{"compound": "Sc3PN", "space_group": "Pnma, orthorhombic", "system": "(001) surface", "method": "r2SCAN meta-GGA", "E_vac − EF [eV]": 3.20}
{"compound": "Pt2La5", "space_group": "C2/c, monoclinic", "system": "(001) surface, terminated by LaPt over La", "method": "r2SCAN meta-GGA", "E_vac − EF [eV]": 2.92}
{"compound": "Hf4MgN5", "space_group": "I4/m, tetragonal", "system": "(100) surface", "method": "r2SCAN meta-GGA", "E_vac − EF [eV]": 2.39}
{"compound": "CdSnSb2", "space_group": "I-42d", "system": "(101) surface, ending in Sb over Cd, Sb and Sn", "method": "r2SCAN+rVV10", "E_vac − EF [eV]": 4.37}
{"compound": "CoLaGe", "space_group": "P4/nmm, tetragonal", "system": "(001) surface, without spin polarization", "method": "r2SCAN meta-GGA", "E_vac − EF [eV]": 2.14}
{"compound": "B2 YCd", "space_group": "Pm-3m", "system": "(111) surface, ending in Y over Cd", "method": "r2SCAN meta-GGA", "E_vac − EF [eV]": 2.61}
{"compound": "SnBa3O", "space_group": "Imma, orthorhombic", "system": "(101) surface, terminated by half a layer of Ba over Ba2Sn2", "method": "r2SCAN+rVV10", "E_vac − EF [eV]": 2.31}
{"compound": "Cu2O", "space_group": "P2_1/m, monoclinic", "system": "(120) surface, terminated by O over 2 Cu", "method": "r2SCAN meta-GGA", "E_vac − EF [eV]": 5.73, "measured": "Cu2O (phase not stated): work function 5.17 eV (photoelectric threshold of semiconductor, surface possibly not fully clean)"}